Q: What does r2SCAN+rVV10 give for Cs2LiInAs2 (Ibam)?
A: The average electron effective mass is 0.59 m_e.

Q: What does DFT (r2SCAN) give for LiBe2AsH2 (P21/m)?
A: The average electron effective mass is 0.55 m_e.

Task: estimate the EV93 result for CaIn2SiO6 (Cc).
Answer: average electron effective mass 0.39 m_e

Q: What does r2SCAN+rVV10 give for Ca2CdBiSb (Cmc21)?
A: The average electron effective mass is 0.32 m_e.